NiPtGeSi (Pmn21)
functional: PBEsol
cell volume V (8 atoms): 112.8 Å³
volume per atom: 14.10 Å³

HfZr3O8 (Pm)
functional: SevenNet-l3i5 (machine-learned potential)
volume of the unit cell: 259.7 Å³
number of formula units Z: 1
volume per atom: 21.64 Å³

CuK2Br (Cmcm)
functional: r²SCAN+D3(BJ)
volume of the conventional unit cell: 540.4 Å³
number of formula units Z: 4
volume per atom: 33.78 Å³

InSbSe2 (P4/mmm)
functional: PBEsol
unit-cell volume (Z = 1): 100.7 Å³
volume per atom: 25.18 Å³

TaCO4 (I41/a)
functional: r²SCAN+rVV10
unit cell volume: 1316 Å³
number of formula units Z: 16

TaTe2 (P63/mmc)
functional: r²SCAN+rVV10
unit cell volume: 163.6 Å³
number of atoms in the cell: 6

CdNi2Ba (R-3m)
functional: MACE-MPA-0 (machine-learned potential)
volume of the unit cell (hexagonal axes, Z = 3): 284.0 Å³
volume per atom: 23.67 Å³

Pd12Sn3Bi (P4/mmm)
functional: r2SCAN
unit-cell volume (Z = 1): 261.1 Å³

SrAu2Sn2 (P4/nmm)
functional: PBEsol
volume of the unit cell (Z = 2): 245.5 Å³
volume per atom: 24.55 Å³

AlInSc3N5 (Cm)
functional: PBEsol
conventional cell volume: 217.9 Å³
number of formula units Z: 2

Bi2LaKO5 (Pnma)
functional: r2SCAN
unit cell volume (36 atoms): 682.9 Å³
volume per atom: 18.97 Å³

Ta2Nb3WC6 (P3m1)
functional: PBEsol
conventional cell volume: 130.2 Å³
number of atoms in the cell: 12
volume per atom: 10.85 Å³

KCs5P2 (P-6m2)
functional: BEEF-vdW
cell volume: 381.5 Å³
number of atoms in the cell: 8

Ag2GeSeTe2 (Cmc21)
functional: PBEsol
unit cell volume: 681.4 Å³
number of atoms in the cell: 24

DyNaF4 (Pnma)
functional: r2SCAN
unit-cell volume: 289.2 Å³
number of formula units Z: 4

Ni2Si3 (P-3m1)
functional: PBE
unit-cell volume: 64.40 Å³
number of formula units Z: 1

LaScO3 (R3c)
functional: SOGGA
cell volume V (hexagonal axes, 30 atoms): 393.0 Å³
volume per atom: 13.10 Å³

AuAg2Nb (I4/mmm)
functional: r2SCAN
unit cell volume (Z = 2): 137.7 Å³

Ti2CH (R-3m)
functional: PET-OMat-S (machine-learned potential)
cell volume V (hexagonal axes): 119.9 Å³
number of atoms in the cell: 12

Sc3Tm2S6 (C2/m)
functional: r2SCAN
volume of the unit cell (Z = 2): 442.6 Å³

LaAlN2 (P212121)
functional: r2SCAN
unit cell volume: 235.5 Å³
number of atoms in the cell: 16

WSO2 (P4/mmm)
functional: PET-OMAD-S (machine-learned potential)
volume of the unit cell: 67.58 Å³
number of atoms in the cell: 4

Ag3NiF6 (Pmma)
functional: r²SCAN+U
cell volume V: 284.4 Å³
number of formula units Z: 2

RbLiTe2 (P63/mmc)
functional: PBEsol
cell volume (8 atoms): 292.6 Å³
volume per atom: 36.57 Å³